Simulation summary

Crystal & Space group & Method & Result \\
\hline
Nb16CuPt & Cmmm & PET-OMat-S (machine-learned potential) & conventional cell volume (Z = 2) 642.7 Å³ \\
Ba3Bi2As4 & C2/c & DFT (PBEsol) & conventional cell volume (36 atoms) 1201 Å³; volume per atom 33.36 Å³ \\
CaCN2 & R-3m & PET-OMat-S (machine-learned potential) & conventional cell volume (hexagonal axes, 12 atoms) 178.9 Å³; volume per atom 14.91 Å³ \\
BaIrS2 & Cmcm & HSE12+SOC & conventional cell volume (Z = 4) 396.2 Å³; volume per atom 24.76 Å³ \\